Simulation summary

Ca2PtAu5Al4 (Cmmm); PET-OMAD-S (machine-learned potential); unit cell volume: 450.6 Å³; number of formula units Z: 2
ordered Mg0.5Zn0.5O (Pm, no. 6); rigid-ion Morse (force field); unit cell volume: 189.5 Å³; number of atoms in the cell: 16
CdZnS2 (I-42d, no. 122); r2SCAN+rVV10; unit cell volume: 351.7 Å³; number of formula units Z: 4
BaSr2Mg2In2 (R-3m); r2SCAN meta-GGA; unit cell volume (hexagonal axes): 759.8 Å³; number of formula units Z: 3
Cd4ZnSeTe4 (I-4m2, no. 119); HSE06 hybrid DFT; unit cell volume: 654.1 Å³; number of formula units Z: 2
MoSi3C4 (P3m1); GFN1-xTB (tight binding); unit cell volume: 96.01 Å³; number of atoms in the cell: 8
orthorhombic Bi2Se3; r2SCAN+rVV10; unit cell volume: 569.0 Å³; number of atoms in the cell: 20
AgAu2Pt (F-43m, no. 216); r2SCAN meta-GGA; unit cell volume (16 atoms): 271.2 Å³; volume per atom: 16.95 Å³
Zr2Nb7Cu (R-3m, no. 166); r2SCAN meta-GGA; unit cell volume (hexagonal axes): 549.0 Å³; number of formula units Z: 3
Pb2Cd6S7Se (P3m1); SevenNet-0 (machine-learned potential); unit cell volume: 459.6 Å³; number of atoms in the cell: 16
CaLaIrZn (Amm2, no. 38); r2SCAN meta-GGA; unit cell volume: 196.6 Å³; number of formula units Z: 2; volume per atom: 24.58 Å³
BaSbO3 (Fm-3m, no. 225); r2SCAN meta-GGA; unit cell volume (40 atoms): 610.8 Å³; volume per atom: 15.27 Å³